Simulation summary

PBE+U run on trigonal Ag₂MnI₆O₁₈ (P3) finished: unit cell volume (Z = 1) = 450.4 Å³
PBE run on triclinic AgTiF₆ (P1̄) finished: unit cell volume = 127.0 Å³, number of formula units Z = 1
LDA run on beta-stannous selenide (Cmcm) finished: unit cell volume (8 atoms) = 198.0 Å³
PBE run on Al12P6As3BiSb2 (P1) finished: unit cell volume (24 atoms) = 574.3 Å³
r2SCAN run on orthorhombic MgIn₅Sn₂ (Pbam) finished: unit cell volume (Z = 2) = 410.2 Å³
r2SCAN run on orthorhombic Ac₂Ti₂O₇ (Cmc2₁) finished: unit cell volume = 585.2 Å³, number of formula units Z = 4, volume per atom = 13.30 Å³
r2SCAN+rVV10 run on monoclinic TbMoO₄Cl (C2/m) finished: unit cell volume = 480.5 Å³, number of atoms in the cell = 28
rSCAN run on TaNbAgNi (P4mm) finished: unit cell volume = 64.06 Å³, number of formula units Z = 1
r2SCAN run on TaAu3 (I4/mmm) finished: unit cell volume (Z = 2) = 137.9 Å³
HSE06 run on rhombohedral In₇N₃Sb₄ (R3) finished: unit cell volume (hexagonal axes) = 1026 Å³, number of formula units Z = 3
r2SCAN+U run on NaLiFe2Si4O12 (C2) finished: unit cell volume = 425.2 Å³, number of atoms in the cell = 40, volume per atom = 10.63 Å³
r2SCAN run on cubic ordered Hg₀.₂₅Cd₀.₇₅Se (P4̄3m) finished: unit cell volume (8 atoms) = 232.1 Å³
PBEsol run on trigonal ZrMoSiC₃ (P3m1) finished: unit cell volume (12 atoms) = 155.6 Å³
r2SCAN+rVV10 run on tetragonal Ir₃Pt₂P₂ (P4/nmm) finished: unit cell volume = 405.7 Å³, number of atoms in the cell = 28, volume per atom = 14.49 Å³
r2SCAN+D3(BJ) run on triclinic In₄Ga₂AsP₃Sb₂ (P1) finished: unit cell volume = 319.3 Å³, number of atoms in the cell = 12, volume per atom = 26.61 Å³
PBEsol run on orthorhombic Sn₂Pb₂SSe₂Te (Pmmm) finished: unit cell volume = 223.3 Å³, number of formula units Z = 1
B1WC run on trigonal germanium(IV) selenide (P3₁21) finished: unit cell volume = 233.2 Å³, number of formula units Z = 3
r2SCAN+rVV10 run on cubic Rb₂KAsBr₆ (Fm3̄m) finished: unit cell volume (Z = 4) = 1445 Å³
PBE+U run on Fe5B3O9F (Cm) finished: unit cell volume (Z = 2) = 383.8 Å³
revPBE run on antiperovskite Sr3PbO (Pm-3m) finished: unit cell volume = 145.2 Å³, number of formula units Z = 1, volume per atom = 29.04 Å³
revPBE+D3(BJ) run on rhombohedral Sr₂BN₂Br (R3̄m) finished: unit cell volume (hexagonal axes, 18 atoms) = 386.0 Å³, volume per atom = 21.44 Å³
vdW-DF3-opt2 run on trigonal hafnium(IV) oxide (P3̄m1) finished: unit cell volume (3 atoms) = 41.94 Å³, volume per atom = 13.98 Å³
r2SCAN run on trigonal Ba₂Au₁₂Ge₇ (P3̄) finished: unit cell volume (21 atoms) = 431.3 Å³
r2SCAN run on orthorhombic RhSn₄ (Pmma) finished: unit cell volume (Z = 4) = 487.0 Å³, volume per atom = 24.35 Å³
r2SCAN run on tetragonal Mg₂VRh₅B₂ (P4/mbm) finished: unit cell volume (Z = 2) = 254.0 Å³, volume per atom = 12.70 Å³
r2SCAN run on tetragonal TaNiPd (P4/nmm) finished: unit cell volume = 86.40 Å³, number of atoms in the cell = 6
r2SCAN+D4 run on CuZnGaS3 (Cm) finished: unit cell volume = 449.2 Å³, number of formula units Z = 4
PBE run on Zn2SSe (Pmc21) finished: unit cell volume = 174.9 Å³, number of formula units Z = 2
PBE run on rhombohedral Pb₄SnS₂Se₃ (R3̄m) finished: unit cell volume (hexagonal axes, 30 atoms) = 850.4 Å³
MACE-MPA-0 (machine-learned potential) run on tetragonal dichromium carbide (I4/mcm) finished: unit cell volume (12 atoms) = 103.8 Å³
r2SCAN+rVV10 run on triclinic Ti₂VTeSe₄ (P1̄) finished: unit cell volume = 1758 Å³, number of atoms in the cell = 80
PBE run on elemental silicon finished: unit cell volume (8 atoms) = 163.7 Å³